DFT results

We ran r2SCAN+rVV10 on K2UGeTe4 (P2/m) and found that its energy above the hull (EAH) is 38 meV atom⁻¹, its cohesive energy is 3.65 eV per atom, its mass per unit volume is 5.39 g/cm^3 and its formation energy with SOC is -0.905 eV per atom.

We ran DFT (r2SCAN) on LiMnCl3 (C2/m) and found that its net magnetization is 0.00 μB per atom.

We ran AM05 on Sr2ZnSbAs (Cmc21) (remark: doubtful: it includes the strain energy of another functional's geometry) and found that its E_form is -0.86 eV per atom.

We ran r2SCAN+rVV10 on Pb15TiO17 (Pmm2) and found that its mass per unit volume is 9.25 g/cm^3, its decomposition energy (negative if stable) is 5 meV atom⁻¹ and its cohesive energy is 4.49 eV per atom.

When C11H10Br2O2 (P-1) is calculated with r2SCAN+rVV10 shifted to the HSE06 gap, the static refractive index n(0) is 1.77, the ε_inf is 3.15, the index of refraction n for 589 nm light is 1.81, the long-wavelength birefringence is 0.263, the birefringence at a wavelength of 589 nm is 0.293 and the Abbe number is 29.

We ran DFT (r2SCAN) on ScSn3 (Cmcm) and found that its C44 is 33.1 GPa, its C55 is 56.1 GPa and its C66 is 31.9 GPa.

When V2Co2Zn (P4/mbm) is calculated with DFT (r2SCAN), the Drude plasma frequency is 2.45 eV, the RMS Fermi velocity is 2.42 ×10⁵ m/s, the bulk resistivity × electron mean free path is 22.1 ×10⁻¹⁶ Ω m², the ħω_p,min is 2.16 eV, the maximum plasma frequency is 2.94 eV and the best-axis ρλ is 15.9 ×10⁻¹⁶ Ω m².

We ran DFT (PBEsol) on BeZnCd2SeTe3 (Cm) (remark: doubtful) and found that its static relative permittivity is 11.1.